Simulation summary

Crystal	Space group	Theory	Result
InAlO₃	Pmn2₁, no. 31	HSE06	cell volume (Z = 2) 167.5 Å³
gamma-ZrH	P42/mmc	PBE	unit cell volume 52.41 Å³; number of formula units Z 2; volume per atom 13.10 Å³
α-Cs₃Sb₂Cl₉	P321, no. 150	PBE+D3	unit cell volume 465.8 Å³; number of formula units Z 1
PbGe2Si7	R3m	PBEsol	volume of the conventional unit cell (hexagonal axes, Z = 3) 663.2 Å³; volume per atom 22.11 Å³